PdPt₂Sc₄ (space group R3̄m, rhombohedral) by r²SCAN → ratio of absorption cross-section to particle volume for a small sphere suspended in water at wavelengths of 400 to 700 nm 23 μm²/μm³, ratio of absorption cross-section to particle volume for a small sphere suspended in water at wavelengths of 700 to 1350 nm 6.2 μm²/μm³
GaInMgO₈Zn₄ (space group R3m, rhombohedral) by r²SCAN → splitting between the lowest and next conduction bands at the conduction band minimum 1.15 eV, smallest energy separation to the next band among states near the valence band maximum 0.00 eV, mh* along the lightest direction 1.34 mₑ, energy separation between the VBM and the opposite-spin valence band edge 0.00 eV, VB1–VB2 splitting at the VBM 0.00 eV
GeInPt (space group P4/nmm, tetragonal) by r²SCAN → mean atomic volume 19.9 A^3/atom
F₄Mn (space group P2₁/c, monoclinic) by r2SCAN+U+rVV10 and HSE06 → ε(0) 4.8